Computed values

Compound & Symmetry & Case & Functional & Remark & Result \\
\hline
AgYTe$_{2}$ & P$\bar{4}$2$_{1}$m & holes in the valence band & HSE06 + spin-orbit coupling & - & Seebeck coefficient α for a doping density of 1e+18/cm³ at 600 K 527 μV K⁻¹; Seebeck coefficient α for a doping density of 1e+19/cm³ at 600 K 335 μV K⁻¹; Seebeck coefficient α for a doping density of 1e+20/cm³ at 600 K 169 μV K⁻¹; Seebeck coefficient α for a doping density of 1e+21/cm³ at 600 K 67 μV K⁻¹ \\
PtRuZr$_{2}$Sb$_{2}$ & I$\bar{4}$2d & free carriers (electrons) & HSE06 + spin-orbit coupling & - & Seebeck coefficient α for a doping density of 1e+18/cm³ at 600 K -653 μV K⁻¹; Seebeck coefficient α for a doping density of 1e+19/cm³ at 600 K -456 μV K⁻¹; Seebeck coefficient α for a doping density of 1e+20/cm³ at 600 K -263 μV K⁻¹; Seebeck coefficient α for a doping density of 1e+21/cm³ at 600 K -108 μV K⁻¹ \\
rock salt LaP & - & free carriers (electrons) & r2SCAN + spin-orbit coupling & The undoped crystal's own electrons and holes change the coefficient by 10 μV/K or more up to 10¹⁹ per cm³ at 300 K, up to 10¹⁹ at 600 K and up to 10²⁰ at 900 K, and the second set's often at heavier doping and lower temperature too. Those values hang on the gap, and on giving electrons and holes the same relaxation time. r2SCAN usually makes a gap too narrow. HSE06 gives these bands a gap of 0.07 eV & Seebeck coefficient α for a doping density of 1e+18/cm³ at 600 K -70 μV K⁻¹; Seebeck coefficient α for a doping density of 1e+19/cm³ at 600 K -100 μV K⁻¹; Seebeck coefficient α for a doping density of 1e+20/cm³ at 600 K -123 μV K⁻¹; Seebeck coefficient α for a doping density of 1e+21/cm³ at 600 K -45 μV K⁻¹ \\
K2ZrO3 & Pnma & electrons & HSE06 + spin-orbit coupling & - & Seebeck coefficient α for a doping density of 1e+18/cm³ at 600 K -502 μV K⁻¹; Seebeck coefficient α for a doping density of 1e+19/cm³ at 600 K -306 μV K⁻¹; Seebeck coefficient α for a doping density of 1e+20/cm³ at 600 K -132 μV K⁻¹ \\
In$_{2}$Te$_{2}$Se & Cc & free carriers (electrons) & HSE06 + spin-orbit coupling & - & Seebeck coefficient α for a doping density of 1e+18/cm³ at 600 K -362 μV K⁻¹; Seebeck coefficient α for a doping density of 1e+19/cm³ at 600 K -186 μV K⁻¹; Seebeck coefficient α for a doping density of 1e+20/cm³ at 600 K -122 μV K⁻¹ \\
ZrI2 & Pmn21 & electrons & r2SCAN + spin-orbit coupling & The undoped crystal's own electrons and holes change the coefficient by 10 μV/K or more up to 10¹⁸ per cm³ at 300 K, up to 10²⁰ at 600 K and up to 10²⁰ at 900 K, and the second set's often at heavier doping and lower temperature too. Those values hang on the gap, and on giving electrons and holes the same relaxation time. r2SCAN usually makes a gap too narrow. HSE06 gives these bands a gap of 0.65 eV & Seebeck coefficient α for a doping density of 1e+18/cm³ at 600 K -35 μV K⁻¹; Seebeck coefficient α for a doping density of 1e+19/cm³ at 600 K -136 μV K⁻¹; Seebeck coefficient α for a doping density of 1e+20/cm³ at 600 K -300 μV K⁻¹; Seebeck coefficient α for a doping density of 1e+21/cm³ at 600 K -130 μV K⁻¹ \\
SbSiSe3 & R-3 & electrons & r2SCAN + spin-orbit coupling & The undoped crystal's own electrons and holes change the coefficient by 10 μV/K or more up to 10¹⁸ per cm³ at 900 K, and the second set's often at heavier doping and lower temperature too. Those values hang on the gap, and on giving electrons and holes the same relaxation time. r2SCAN usually makes a gap too narrow. HSE06 gives these bands a gap of 0.89 eV & Seebeck coefficient α for a doping density of 1e+18/cm³ at 600 K -429 μV K⁻¹; Seebeck coefficient α for a doping density of 1e+19/cm³ at 600 K -250 μV K⁻¹; Seebeck coefficient α for a doping density of 1e+20/cm³ at 600 K -159 μV K⁻¹; Seebeck coefficient α for a doping density of 1e+21/cm³ at 600 K -91 μV K⁻¹ \\
Ga$_{6}$Sr$_{5}$O$_{14}$ & P2$_{1}$/c & holes in the valence band & HSE06 + spin-orbit coupling & The holes are so heavy that they may hop rather than move in bands, which the calculation assumes & Seebeck coefficient α for a doping density of 1e+18/cm³ at 600 K 769 μV K⁻¹; Seebeck coefficient α for a doping density of 1e+19/cm³ at 600 K 571 μV K⁻¹; Seebeck coefficient α for a doping density of 1e+20/cm³ at 600 K 372 μV K⁻¹; Seebeck coefficient α for a doping density of 1e+21/cm³ at 600 K 170 μV K⁻¹ \\
Ca2AlF7 & Pnma & electrons & r2SCAN + spin-orbit coupling & - & Seebeck coefficient α for a doping density of 1e+18/cm³ at 600 K -520 μV K⁻¹; Seebeck coefficient α for a doping density of 1e+19/cm³ at 600 K -324 μV K⁻¹; Seebeck coefficient α for a doping density of 1e+20/cm³ at 600 K -144 μV K⁻¹ \\
Sb2SeS2 & R-3m & electrons & r2SCAN + spin-orbit coupling & The undoped crystal's own electrons and holes change the coefficient by 10 μV/K or more up to 10¹⁸ per cm³ at 600 K and up to 10¹⁹ at 900 K, and the second set's often at heavier doping and lower temperature too. Those values hang on the gap, and on giving electrons and holes the same relaxation time. r2SCAN usually makes a gap too narrow. HSE06 gives these bands a gap of 0.76 eV & Seebeck coefficient α for a doping density of 1e+18/cm³ at 600 K -413 μV K⁻¹; Seebeck coefficient α for a doping density of 1e+19/cm³ at 600 K -274 μV K⁻¹; Seebeck coefficient α for a doping density of 1e+20/cm³ at 600 K -102 μV K⁻¹; Seebeck coefficient α for a doping density of 1e+21/cm³ at 600 K -90 μV K⁻¹ \\
NaZr2(PO4)3 & R-3c & holes & HSE06 + spin-orbit coupling & - & Seebeck coefficient α for a doping density of 1e+18/cm³ at 600 K 684 μV K⁻¹; Seebeck coefficient α for a doping density of 1e+19/cm³ at 600 K 486 μV K⁻¹; Seebeck coefficient α for a doping density of 1e+20/cm³ at 600 K 290 μV K⁻¹; Seebeck coefficient α for a doping density of 1e+21/cm³ at 600 K 104 μV K⁻¹ \\
high-temperature monoclinic BiPO$_{4}$ & - & holes in the valence band & HSE06 + spin-orbit coupling & - & Seebeck coefficient α for a doping density of 1e+18/cm³ at 600 K 653 μV K⁻¹; Seebeck coefficient α for a doping density of 1e+19/cm³ at 600 K 455 μV K⁻¹; Seebeck coefficient α for a doping density of 1e+20/cm³ at 600 K 263 μV K⁻¹; Seebeck coefficient α for a doping density of 1e+21/cm³ at 600 K 117 μV K⁻¹ \\
BOS & P1 & free carriers (electrons) & HSE06 + spin-orbit coupling & - & Seebeck coefficient α for a doping density of 1e+18/cm³ at 600 K -734 μV K⁻¹; Seebeck coefficient α for a doping density of 1e+19/cm³ at 600 K -536 μV K⁻¹; Seebeck coefficient α for a doping density of 1e+20/cm³ at 600 K -337 μV K⁻¹; Seebeck coefficient α for a doping density of 1e+21/cm³ at 600 K -134 μV K⁻¹ \\
alpha-V$_{2}$Zn$_{3}$O$_{8}$ & - & holes in the valence band & r2SCAN + spin-orbit coupling & - & Seebeck coefficient α for a doping density of 1e+18/cm³ at 600 K 720 μV K⁻¹; Seebeck coefficient α for a doping density of 1e+19/cm³ at 600 K 522 μV K⁻¹; Seebeck coefficient α for a doping density of 1e+20/cm³ at 600 K 328 μV K⁻¹; Seebeck coefficient α for a doping density of 1e+21/cm³ at 600 K 159 μV K⁻¹ \\
eulytine (Bi$_{4}$Si$_{3}$O$_{12}$) & - & holes in the valence band & r2SCAN + spin-orbit coupling & - & Seebeck coefficient α for a doping density of 1e+18/cm³ at 600 K 705 μV K⁻¹; Seebeck coefficient α for a doping density of 1e+19/cm³ at 600 K 506 μV K⁻¹; Seebeck coefficient α for a doping density of 1e+20/cm³ at 600 K 310 μV K⁻¹; Seebeck coefficient α for a doping density of 1e+21/cm³ at 600 K 127 μV K⁻¹ \\
bulk Janus 3R-MoSeS & - & free carriers (electrons) & HSE06 + spin-orbit coupling & - & Seebeck coefficient α for a doping density of 1e+18/cm³ at 600 K -721 μV K⁻¹; Seebeck coefficient α for a doping density of 1e+19/cm³ at 600 K -523 μV K⁻¹; Seebeck coefficient α for a doping density of 1e+20/cm³ at 600 K -327 μV K⁻¹; Seebeck coefficient α for a doping density of 1e+21/cm³ at 600 K -146 μV K⁻¹ \\